DFT results

r²SCAN predicts that Mn3Pd2Au (P4/mmm) has a Mn 3d PDOS at E<sub>F</sub> (states/eV/Mn atom) of 0.15, a Pd 4d PDOS at E<sub>F</sub> (states/eV/Pd atom) of 0.066 and an Au 5d PDOS at E<sub>F</sub> (states/eV/Au atom) of 0.10.
r²SCAN predicts that Lu2RhIr (Fm-3m) has a Lu 5d PDOS at E<sub>F</sub> (states/eV/Lu atom) of 0.16, a Lu 4f PDOS at E<sub>F</sub> (states/eV/Lu atom) of 0.001, a Rh 4d PDOS at E<sub>F</sub> (states/eV/Rh atom) of 0.46 and an Ir 5d PDOS at E<sub>F</sub> (states/eV/Ir atom) of 0.20.
r²SCAN predicts that MnScInS4 (Imma) has a Mn 3d PDOS at E<sub>F</sub> (states/eV/Mn atom) of 0.019, a Sc 3d PDOS at E<sub>F</sub> (states/eV/Sc atom) of 0.005, an In 5s PDOS at E<sub>F</sub> (states/eV/In atom) of 0.002, an In 5p PDOS at E<sub>F</sub> (states/eV/In atom) of 0.00 and a S 3p PDOS at E<sub>F</sub> (states/eV/S atom) of 0.008.
r²SCAN gives ordered Hf<sub>1.5</sub>Zr<sub>1.5</sub>Pt<sub>2</sub> (Pm, no. 6) a Hf 5d PDOS at E<sub>F</sub> (states/eV/Hf atom) of 0.99, a Zr 4d PDOS at E<sub>F</sub> (states/eV/Zr atom) of 1.31 and a Pt 5d PDOS at E<sub>F</sub> (states/eV/Pt atom) of 0.22.
r²SCAN gives Ti3Au2In3 (P-62m) a Ti 3d PDOS at E<sub>F</sub> (states/eV/Ti atom) of 1.13, an Au 5d PDOS at E<sub>F</sub> (states/eV/Au atom) of 0.10, an In 5s PDOS at E<sub>F</sub> (states/eV/In atom) of 0.043 and an In 5p PDOS at E<sub>F</sub> (states/eV/In atom) of 0.21.
r²SCAN gives TaRh<sub>4</sub>Pt<sub>2</sub> (P1, no. 1) a Ta 5d PDOS at E<sub>F</sub> (states/eV/Ta atom) of 0.43, a Rh 4d PDOS at E<sub>F</sub> (states/eV/Rh atom) of 1.01 and a Pt 5d PDOS at E<sub>F</sub> (states/eV/Pt atom) of 0.55.
r²SCAN gives Pr2Pt2In (P4/mbm) a Pr 5d PDOS at E<sub>F</sub> (states/eV/Pr atom) of 0.72, a Pt 5d PDOS at E<sub>F</sub> (states/eV/Pt atom) of 0.20, an In 5s PDOS at E<sub>F</sub> (states/eV/In atom) of 0.053 and an In 5p PDOS at E<sub>F</sub> (states/eV/In atom) of 0.71.
r²SCAN predicts that NiPt<sub>3</sub>Zn<sub>2</sub> (P4/mmm, no. 123) has a Ni 3d PDOS at E<sub>F</sub> (states/eV/Ni atom) of 0.87, a Pt 5d PDOS at E<sub>F</sub> (states/eV/Pt atom) of 0.33 and a Zn 3d PDOS at E<sub>F</sub> (states/eV/Zn atom) of 0.007.